Calculated properties

Task: estimate the HSE06+BSE result for rhombohedral BaCdS₂O₈ (R3̄).
Answer: lowest direct exciton binding energy 0.915 eV and n_BSE(589 nm) 1.759

Q: What does HSE06+BSE give for cubic krypton (Kr) (Fm3̄m) (pressurized to 4.5 GPa)?
A: The lowest direct exciton binding energy is 0.922 eV, the lowest dipole-allowed exciton energy is 8.129 eV and the n_BSE(589 nm) is 1.697.
In the lab, Kr (solid, Fm-3m) at ambient pressure shows an exciton binding energy of 1.5 eV (single crystal, n=1 Frenkel exciton) and a refractive index of 1.346 (at 546.1 nm, solid at the triple point).

Q: What does HSE06+BSE give for rhombohedral barium hexafluoroplumbate (BaPbF₆) (R3̄)?
A: The lowest direct exciton binding energy is 2.388 eV, the lowest dipole-allowed exciton energy is 3.424 eV and the n_BSE(589 nm) is 1.712.

Q: What does G0W0+BSE give for M'-yttrium tantalate (P2/c)?
A: The lowest direct exciton binding energy is 1.147 eV, the lowest dipole-allowed exciton energy is 5.683 eV, the E_onset (α = 10 μm⁻¹) is 5.603 eV, the 589 nm reflectivity is 13.49 % and the refractive index n (λ = 589 nm) is 2.161.

Task: estimate the HSE06+BSE result for triclinic SiGe₃O₈ (P1).
Answer: lowest direct exciton binding energy 1.190 eV, lowest dipole-allowed exciton energy 4.824 eV and n_BSE(589 nm) 1.672

Q: What does evGW+BSE give for tetragonal strontium dicarbide (SrC₂) (P4₂/mnm)?
A: The lowest direct exciton binding energy is 0.651 eV and the n_BSE(589 nm) is 1.778.

Q: What does HSE06+BSE give for monoclinic C₇H₈O (P2₁)?
A: The lowest direct exciton binding energy is 1.944 eV, the lowest dipole-allowed exciton energy is 4.085 eV and the n_BSE(589 nm) is 1.865.

Task: estimate the G0W0+BSE result for triclinic KCl₂ (P1̄).
Answer: lowest direct exciton binding energy 2.549 eV, lowest dipole-allowed exciton energy 4.173 eV and n_BSE(589 nm) 1.863

Q: What does HSE06+BSE give for C5H13Cl3N2Zn (P21)?
A: The lowest direct exciton binding energy is 1.618 eV, the lowest dipole-allowed exciton energy is 5.079 eV and the n_BSE(589 nm) is 1.722.

Task: estimate the HSE06+BSE result for monoclinic indium niobate (InNbO₄) (P2₁/c).
Answer: lowest direct exciton binding energy 0.462 eV and n_BSE(589 nm) 2.371

Q: What does HSE06+BSE give for KBa2O6I (R-3)?
A: The lowest direct exciton binding energy is 1.742 eV, the 589 nm reflectivity is 9.497 % and the refractive index n (λ = 589 nm) is 1.891.

Task: estimate the HSE06+BSE result for monoclinic sulfuric anhydride (SO₃) (P2₁/c) (+2% isotropic strain within the (001) plane).
Answer: lowest direct exciton binding energy 2.292 eV, lowest dipole-allowed exciton energy 5.642 eV, E_onset (α = 10 μm⁻¹) 5.508 eV, 589 nm reflectivity 6.591 % and refractive index n (λ = 589 nm) 1.691